Calculated properties

P63/mmc Mg(0001) on P4/nmm SrHCl(001) was studied in r2SCAN+rVV10, where its shortest distance across the interface equals 3.02 Å and its dipole-induced potential shift at the interface equals 0.183 eV.